According to r²SCAN, the (001) face of BaF2O7Si2Y2 (space group P-1) (outermost layer Y, subsurface F) has an Y surface-atom displacement along the outward normal, referenced to the slab center of -0.22 Å.
At the r2SCAN+U level, the (10-1) face of NiO11P4 (space group P2_1/c) (outermost layer a half layer of O, subsurface a half layer of O, PO, P, PO, a half layer of O, 2 O, a half layer of O, 2 O, O, P, Ni, Ni, P, O, 2 O, 2 O, 2 O, 2 O, PO, P, PO, PO, P, PO, 2 O, 2 O, 2 O and 2 O) shows an O surface-atom displacement along the outward normal, referenced to the slab center of 0.03 Å.
According to r²SCAN, the (100) face of O6Ta2Zn (space group Imm2) (outermost layer 2 O, subsurface ZnTa2O2) has an O surface-atom displacement along the outward normal, referenced to the slab center of -0.72 Å.
According to r²SCAN, the (102) face of ordered Mg0.5Hg0.25Zn0.25S (space group I-42m) (outermost layer Mg2HgZnS4, subsurface Mg2HgZnS4) has a S surface-atom displacement along the outward normal, referenced to the slab center of 0.12 Å, a Zn surface-atom displacement along the outward normal, referenced to the slab center of -0.46 Å, a Mg surface-atom displacement along the outward normal, referenced to the slab center of -0.40 Å and a Hg surface-atom displacement along the outward normal, referenced to the slab center of -0.44 Å.
According to r2SCAN+rVV10, the (001) face of Bi10Ca11 (space group I4/mmm) (outermost layer a half layer of Bi, subsurface 4 Ca) has a Bi surface-atom displacement along the outward normal, referenced to the slab center of 0.04 Å.
According to r2SCAN+rVV10, the (100) face of Sb2Se3 (space group P2_1/m) (outermost layer Se, subsurface SbSe) has a Se surface-atom displacement along the outward normal, referenced to the slab center of 0.49 Å.
At the r²SCAN level, the (100) surface of YIrAl (space group Pnma) (ending in Y over Al) shows an Y surface-atom displacement along the outward normal, referenced to the slab center of -0.16 Å.
According to r2SCAN+U, the (001) surface of SrMo2O2(P2O7)2 (space group P21/c) (ending in O over O, P and O) has an O surface-atom displacement along the outward normal, referenced to the slab center of 0.21 Å.
According to r²SCAN, the (10-11) face of PbSb2O6-type O6Sb2Sr (space group P-31m) (outermost layer O, subsurface O and Sb) has an O surface-atom displacement along the outward normal, referenced to the slab center of -0.07 Å.
At the r²SCAN level, the (010) face of MgRh3Sr3 (space group Cmcm) (outermost layer 2 Sr, subsurface Rh) shows a Sr surface-atom displacement along the outward normal, referenced to the slab center of -0.23 Å.
At the r²SCAN level, the (101) surface of BaB4O7 (space group Pnma) (ending in B2O3 over BaO2) shows a B surface-atom displacement along the outward normal, referenced to the slab center of -0.37 Å.
According to r²SCAN, the (110) face of PdSiSr (space group P2_13) (outermost layer Sr, subsurface PdSiSr) has a Sr surface-atom displacement along the outward normal, referenced to the slab center of -0.27 Å.